DFT results

Compound & Symmetry & Method & r²SCAN energy gap with spin-orbit interaction [eV] \\
\hline
BaAgAuSiTe4 & #5 & r2SCAN with spin–orbit coupling & 0.24 \\